Simulation summary

When wurtzite GaP ((11$\bar{2}$0) biaxial strain, ε = +1%) is calculated with MS-B86bl, the energy relative to the unstrained structure is 2.932 meV per atom and the mean biaxial stress (tension positive) is 2.151 GPa.